Simulation summary

| crystal | space group | method | elastic constant C44 [GPa] | elastic constant C55 [GPa] | elastic constant C66 [GPa] | elastic constant C15 [GPa] | elastic constant C25 [GPa] | elastic constant C35 [GPa] |
|---|---|---|---|---|---|---|---|---|
| CuZn2F8 | C2/m | DFT (r2SCAN) | 27.0 | 13.8 | 28.9 | -18.7 | -0.1 | -4.0 |